{"compound": "ZrNbGa", "space_group": "No. 194", "system": "double counting: fixed, bands: r2scan, kelvin: 600", "method": "r2SCAN+DMFT at 600 K with a fixed double counting", "percentage of magnetic-ion-derived states at the poorer edge of the DMFT gap Eg, reported as 0 if Eg is zero or set by a wide band [%]": 0.00, "electronic heat capacity coefficient by DMFT [mJ/(mol K²)]": 3.318}
{"compound": "Zr₆Si₂P", "space_group": "No. 189", "method": "r2SCAN", "hull distance [meV atom⁻¹]": 17, "cohesive energy Ec [eV/atom]": 6.14, "N(EF) [per eV per atom]": 0.26, "γ_band [mJ/(mol K²)]": 5.49, "theoretical density [g/cm³]": 6.04}
{"compound": "LaMgSn₆", "space_group": "No. 123", "method": "r2SCAN", "hull distance [meV atom⁻¹]": 112, "cohesive energy Ec [eV/atom]": 3.37, "N(EF) [per eV per atom]": 0.49, "γ_band [mJ/(mol K²)]": 9.20, "theoretical density [g/cm³]": 6.84, "E_form (SOC) [eV/atom]": -0.217}
{"compound": "Nb₂In", "space_group": "No. 139", "method": "PBEsol+DMFT", "γel [mJ/(mol K²)]": 6.303}
{"compound": "TbCr₄Al₈", "space_group": "No. 139", "method": "r2SCAN", "50 K vibrational entropy [J/(mol K)]": 14, "100 K vibrational entropy [J/(mol K)]": 75, "200 K vibrational entropy [J/(mol K)]": 216, "298 K vibrational entropy [J/(mol K)]": 325, "600 K vibrational entropy [J/(mol K)]": 538, "1000 K vibrational entropy [J/(mol K)]": 701}
{"compound": "ZnNbO3F", "space_group": "C2/m", "method": "r2SCAN", "50 K vibrational entropy [J/(mol K)]": 8.4, "100 K vibrational entropy [J/(mol K)]": 31.8, "200 K vibrational entropy [J/(mol K)]": 84.0, "298 K vibrational entropy [J/(mol K)]": 126.6, "600 K vibrational entropy [J/(mol K)]": 217.2, "1000 K vibrational entropy [J/(mol K)]": 290.4}
{"compound": "Nd₂Zn₅Pb", "space_group": "No. 63", "method": "r2SCAN", "remark": "4f levels left out", "hull distance [meV atom⁻¹]": 3, "N(EF) [per eV per atom]": 0.39, "γ_band [mJ/(mol K²)]": 7.36, "theoretical density [g/cm³]": 8.16, "E_form (SOC) [eV/atom]": -0.464}
{"compound": "GdScSi", "space_group": "No. 139", "method": "r2SCAN", "hull distance [meV atom⁻¹]": 0.0, "cohesive energy Ec [eV/atom]": 4.97, "N(EF) [per eV per atom]": 0.45, "γ_band [mJ/(mol K²)]": 3.18, "theoretical density [g/cm³]": 5.49}
{"compound": "Ba₄SrTe₅", "space_group": "No. 166", "method": "r2SCAN+rVV10", "molar heat capacity at constant volume at 50 K [J/(mol K)]": 155, "molar heat capacity at constant volume at 100 K [J/(mol K)]": 219, "molar heat capacity at constant volume at 200 K [J/(mol K)]": 241, "molar heat capacity at constant volume at 298 K [J/(mol K)]": 246, "molar heat capacity at constant volume at 600 K [J/(mol K)]": 248, "molar heat capacity at constant volume at 1000 K [J/(mol K)]": 249}
{"compound": "CuAuSe2S2", "space_group": "P21/m", "method": "r2SCAN", "molar heat capacity at constant volume at 50 K [J/(mol K)]": 47.4, "molar heat capacity at constant volume at 100 K [J/(mol K)]": 91.2, "molar heat capacity at constant volume at 200 K [J/(mol K)]": 127.8, "molar heat capacity at constant volume at 298 K [J/(mol K)]": 138.6, "molar heat capacity at constant volume at 600 K [J/(mol K)]": 147.0, "molar heat capacity at constant volume at 1000 K [J/(mol K)]": 148.8}
{"compound": "LaCoNiP2", "space_group": "I-4m2", "system": "+2% biaxial strain in the (001) plane", "method": "PBEsol+DMFT", "γel [mJ/(mol K²)]": 21.395}
{"compound": "NiIrAsO6", "space_group": "P-31c", "method": "r2SCAN+U", "hull distance [meV atom⁻¹]": 77, "N(EF) [per eV per atom]": 0.14, "γ_band [mJ/(mol K²)]": 2.97, "theoretical density [g/cm³]": 7.59, "E_form (SOC) [eV/atom]": -1.168}
{"compound": "TaWMoP₃", "space_group": "No. 8", "method": "PBEsol+DMFT", "γel [mJ/(mol K²)]": 7.716}
{"compound": "Ag₆TiF₁₂", "space_group": "No. 148", "method": "r2SCAN", "molar heat capacity at constant volume at 50 K [J/(mol K)]": 165, "molar heat capacity at constant volume at 100 K [J/(mol K)]": 287, "molar heat capacity at constant volume at 200 K [J/(mol K)]": 391, "molar heat capacity at constant volume at 298 K [J/(mol K)]": 429, "molar heat capacity at constant volume at 600 K [J/(mol K)]": 462, "molar heat capacity at constant volume at 1000 K [J/(mol K)]": 469}
{"compound": "K₃BiTe₃", "space_group": "No. 198", "method": "r2SCAN+rVV10", "50 K vibrational entropy [J/(mol K)]": 77.0, "100 K vibrational entropy [J/(mol K)]": 166.6, "200 K vibrational entropy [J/(mol K)]": 277.9, "298 K vibrational entropy [J/(mol K)]": 345.8, "600 K vibrational entropy [J/(mol K)]": 466.9, "1000 K vibrational entropy [J/(mol K)]": 555.8}
{"compound": "Ag₈MnGa₇O₁₆", "space_group": "No. 12", "method": "a learned potential, harmonic, on a structure that the potential relaxed and DFT didn't", "MLIP ratio of the top to the bottom of the first phonon gap (1 if gapless)": 1, "ZPE (MLIP) [meV atom⁻¹]": 62.1, "vibrational entropy at 298 K by a learned potential [J/(mol K)]": 691}
{"compound": "Sc₃BO₆", "space_group": "No. 36", "method": "r2SCAN", "molar heat capacity at constant volume at 50 K [J/(mol K)]": 10, "molar heat capacity at constant volume at 100 K [J/(mol K)]": 48, "molar heat capacity at constant volume at 200 K [J/(mol K)]": 124, "molar heat capacity at constant volume at 298 K [J/(mol K)]": 169, "molar heat capacity at constant volume at 600 K [J/(mol K)]": 223, "molar heat capacity at constant volume at 1000 K [J/(mol K)]": 239}
{"compound": "Sr₃(BO₃)₂ (strontium orthoborate)", "space_group": "No. 167", "method": "r2SCAN, harmonic, at constant volume", "lattice specific heat at 298 K in the harmonic approximation (r2SCAN) [J/(mol K)]": 191}
{"compound": "CoPtNi₃Al₅", "space_group": "No. 99", "system": "P4mm atomic arrangement with 9% mixed pairs", "method": "PBEsol+DMFT", "γel [mJ/(mol K²)]": 17.54}
{"compound": "Sr₃SbBO₃", "space_group": "No. 194", "method": "r2SCAN", "molar heat capacity at constant volume at 50 K [J/(mol K)]": 49.6, "molar heat capacity at constant volume at 100 K [J/(mol K)]": 101.6, "molar heat capacity at constant volume at 200 K [J/(mol K)]": 140.0, "molar heat capacity at constant volume at 298 K [J/(mol K)]": 157.6, "molar heat capacity at constant volume at 600 K [J/(mol K)]": 182.4, "molar heat capacity at constant volume at 1000 K [J/(mol K)]": 192.0}
{"compound": "VIr₄Si₅", "space_group": "No. 156", "method": "PBEsol+DMFT", "γel [mJ/(mol K²)]": 9.96}
{"compound": "La₂ZrPt₃Si₄", "space_group": "No. 115", "method": "r2SCAN", "hull distance [meV atom⁻¹]": 62, "cohesive energy Ec [eV/atom]": 6.05, "N(EF) [per eV per atom]": 0.37, "γ_band [mJ/(mol K²)]": 8.8, "theoretical density [g/cm³]": 9.18, "E_form (SOC) [eV/atom]": -1.119}
{"compound": "Au4InBiSb2", "space_group": "I4/mmm", "method": "r2SCAN", "hull distance [meV atom⁻¹]": 39, "cohesive energy Ec [eV/atom]": 2.99, "N(EF) [per eV per atom]": 0.45, "γ_band [mJ/(mol K²)]": 8.40, "theoretical density [g/cm³]": 11.9, "E_form (SOC) [eV/atom]": -0.042}
{"compound": "VMo", "space_group": "No. 221", "method": "PBEsol", "average linear thermal expansion coefficient at 300 K [×10⁻⁶ K⁻¹]": 6.135, "heat-capacity-weighted average of the mode Grüneisen parameters at 300 K": 1.636, "CP(T = 300 K) [J/(mol K)]": 46.76, "S(298.15 K) [J/(mol K)]": 52.70}